{"compound": "AgSb2TeSe3", "space_group": "R-3m", "method": "r2SCAN+rVV10", "vibrational Helmholtz free energy at 50 K [meV per atom]": 17, "vibrational Helmholtz free energy at 100 K [meV per atom]": 8, "vibrational Helmholtz free energy at 200 K [meV per atom]": -24, "vibrational Helmholtz free energy at 298 K [meV per atom]": -67, "vibrational Helmholtz free energy at 600 K [meV per atom]": -245, "vibrational Helmholtz free energy at 1000 K [meV per atom]": -541}
{"compound": "Mo2C", "space_group": "P-31m, #162", "method": "DFT (r2SCAN)", "vibrational Helmholtz free energy at 50 K [meV per atom]": 60, "vibrational Helmholtz free energy at 100 K [meV per atom]": 58, "vibrational Helmholtz free energy at 200 K [meV per atom]": 47, "vibrational Helmholtz free energy at 298 K [meV per atom]": 28, "vibrational Helmholtz free energy at 600 K [meV per atom]": -69, "vibrational Helmholtz free energy at 1000 K [meV per atom]": -253}
{"compound": "GaCdPS", "space_group": "R3m, #160", "method": "DFT (r2SCAN)", "vibrational Helmholtz free energy at 50 K [meV per atom]": 38, "vibrational Helmholtz free energy at 100 K [meV per atom]": 35, "vibrational Helmholtz free energy at 200 K [meV per atom]": 17, "vibrational Helmholtz free energy at 298 K [meV per atom]": -10, "vibrational Helmholtz free energy at 600 K [meV per atom]": -135, "vibrational Helmholtz free energy at 1000 K [meV per atom]": -359}
{"compound": "PtCu2Ho2Ba3O10", "space_group": "C2/m, #12", "method": "DFT (r2SCAN)", "vibrational Helmholtz free energy at 50 K [meV per atom]": 53, "vibrational Helmholtz free energy at 100 K [meV per atom]": 50, "vibrational Helmholtz free energy at 200 K [meV per atom]": 38, "vibrational Helmholtz free energy at 298 K [meV per atom]": 16, "vibrational Helmholtz free energy at 600 K [meV per atom]": -88, "vibrational Helmholtz free energy at 1000 K [meV per atom]": -283}
{"compound": "Cu2BaSiSe3S", "space_group": "P1, #1", "method": "r2SCAN+rVV10", "vibrational Helmholtz free energy at 50 K [meV per atom]": 30, "vibrational Helmholtz free energy at 100 K [meV per atom]": 24, "vibrational Helmholtz free energy at 200 K [meV per atom]": 0.0, "vibrational Helmholtz free energy at 298 K [meV per atom]": -35, "vibrational Helmholtz free energy at 600 K [meV per atom]": -184, "vibrational Helmholtz free energy at 1000 K [meV per atom]": -441}
{"compound": "LaPd2Al3", "space_group": "P6/mmm", "method": "DFT (r2SCAN)", "vibrational Helmholtz free energy at 50 K [meV per atom]": 32, "vibrational Helmholtz free energy at 100 K [meV per atom]": 28, "vibrational Helmholtz free energy at 200 K [meV per atom]": 10, "vibrational Helmholtz free energy at 298 K [meV per atom]": -20, "vibrational Helmholtz free energy at 600 K [meV per atom]": -153, "vibrational Helmholtz free energy at 1000 K [meV per atom]": -388}
{"compound": "tetragonal spinel Cr2CuO4", "method": "r2SCAN+U", "vibrational Helmholtz free energy at 50 K [meV per atom]": 72, "vibrational Helmholtz free energy at 100 K [meV per atom]": 71, "vibrational Helmholtz free energy at 200 K [meV per atom]": 64, "vibrational Helmholtz free energy at 298 K [meV per atom]": 50, "vibrational Helmholtz free energy at 600 K [meV per atom]": -26, "vibrational Helmholtz free energy at 1000 K [meV per atom]": -183}
{"compound": "Ba4AgSb3O12", "space_group": "Im-3m", "method": "DFT (r2SCAN)", "vibrational Helmholtz free energy at 50 K [meV per atom]": 51, "vibrational Helmholtz free energy at 100 K [meV per atom]": 48, "vibrational Helmholtz free energy at 200 K [meV per atom]": 33, "vibrational Helmholtz free energy at 298 K [meV per atom]": 10, "vibrational Helmholtz free energy at 600 K [meV per atom]": -100, "vibrational Helmholtz free energy at 1000 K [meV per atom]": -304}